## NH4MnBr3 (P63, No. 173)
r2SCAN+U+rVV10 shifted to the HSE06 gap results
long-wavelength limit of the optical refractive index n∞: 1.81
electronic contribution to the dielectric constant: 3.29
n(589 nm): 1.85
birefringence Δn at long wavelengths: 0.009
birefringence at a wavelength of 589 nm: 0.010
Abbe no.: 30